{"compound": "Al5 Ca2 Cu3", "space_group": "Ibam", "method": "r2SCAN", "density of states at the Fermi level [per eV per atom]": 0.37}
{"compound": "Rh2Pd3Pt3", "space_group": "Pmmm", "method": "r2SCAN", "density of states at the Fermi level [per eV per atom]": 1.32}
{"compound": "Hf2Zr3Zn3", "space_group": "Immm", "method": "r2SCAN", "density of states at the Fermi level [per eV per atom]": 0.59}
{"compound": "Mg2 Sc1 Zr2", "space_group": "I4/mmm", "method": "r2SCAN", "density of states at the Fermi level [per eV per atom]": 0.93}
{"compound": "Bi10 Te3", "space_group": "R-3m", "method": "r2SCAN+rVV10", "density of states at the Fermi level [per eV per atom]": 0.056}
{"compound": "Ti2VB6", "space_group": "P6/mmm", "method": "r2SCAN", "density of states at the Fermi level [per eV per atom]": 0.27}
{"compound": "Hf4InSiC2", "space_group": "P-6m2", "method": "r2SCAN", "density of states at the Fermi level [per eV per atom]": 0.34}
{"compound": "In4 Sc1", "space_group": "I4/m", "method": "r2SCAN", "density of states at the Fermi level [per eV per atom]": 0.71}
{"compound": "Al3 Hf1 Ir2 Ni1 Zr2", "space_group": "Amm2", "method": "r2SCAN", "density of states at the Fermi level [per eV per atom]": 0.42}
{"compound": "Cr2 Rh1 Ru1", "space_group": "Pmmn", "method": "r2SCAN", "density of states at the Fermi level [per eV per atom]": 0.69}
{"compound": "Hf3Se4", "space_group": "C2/m", "method": "r2SCAN", "density of states at the Fermi level [per eV per atom]": 0.44}
{"compound": "Pt9 Sn2 Ta1", "space_group": "P4/mmm", "method": "r2SCAN", "density of states at the Fermi level [per eV per atom]": 0.29}